Calculated properties

Within DFT-PBEsol, Se substituting for As (site 3 of 4) in InGa5N2As4 (Pm) (1 in 8) is found to have a computed energy separation between the highest filled and lowest empty states of 0.000 eV. A neutral Nb monovacancy (site 1 of 2) in monoclinic ordered Ta0.5Nb0.5As0.5P0.5 (#9) (periodic cell with 32 atoms) was studied in BEEF-vdW, where its computed energy separation between the highest filled and lowest empty states equals 0.000 eV. Ge substituting for Ga (site 2 of 4) in Ga4Al2P3Sb3 (P3m1) (1 in 12) was studied in DFT-PBEsol, where its computed energy separation between the highest filled and lowest empty states equals 0.000 eV. A neutral In monovacancy (site 3 of 3) in triclinic In5Al2Sb7 (#1) (periodic cell with 42 atoms) was studied in hybrid DFT (HSE06), where its computed energy separation between the highest filled and lowest empty states equals 0.000 eV. Within DFT (LDA), a substitutional Sn impurity at the Cu site in orthorhombic CuC2N3 (#63) (1-in-6 replacement) is found to have a computed energy separation between the highest filled and lowest empty states of 0.000 eV. Within DFT (LDA), a substitutional N impurity at the P site (site 3 of 3) in orthorhombic In5GaP3As3 (#25) (1-in-6 replacement) is found to have a computed energy separation between the highest filled and lowest empty states of 0.062 eV. N substituting for O in MgH4O2At2 (C2/m) (1 in 8) was studied in HSE12, where its computed energy separation between the highest filled and lowest empty states equals 2.169 eV, its total magnetization of the cell equals 1 Bohr magnetons and its maximum atom-resolved spin moment equals 0.617 Bohr magnetons. Within DFT-PBEsol, a substitutional Si impurity at the Al site (site 2 of 2) in rhombohedral ordered In0.6Al0.4Sb (#160) (1-in-8 replacement) is found to have a computed energy separation between the highest filled and lowest empty states of 0.000 eV. Within DFT (LDA), a substitutional P impurity at the Te site (site 2 of 5) in triclinic MgHg5SeTe5 (#1) (1-in-15 replacement) is found to have a computed energy separation between the highest filled and lowest empty states of 0.000 eV. A substitutional Au impurity at the Si site in ringwoodite (Mg2SiO4) (1-in-8 replacement) was studied in DD-PBE0, where its computed energy separation between the highest filled and lowest empty states equals 4.039 eV, its total magnetization of the cell equals 3 Bohr magnetons and its maximum atom-resolved spin moment equals 1.046 Bohr magnetons. A neutral Ni monovacancy (site 2 of 2) in rhombohedral MgNi4O8 (#166) (periodic cell with 26 atoms) was studied in DFT-PBEsol (remark: doubtful: the moment doesn't fit the electron count, so bands are partly filled on this k-mesh), where its computed energy separation between the highest filled and lowest empty states equals 0.000 eV. Neutral antisite Hg on the As sublattice in tetragonal HgSnAs2 (#122) (periodic cell with 32 atoms) was studied in r2SCAN+rVV10, where its computed energy separation between the highest filled and lowest empty states equals 0.000 eV.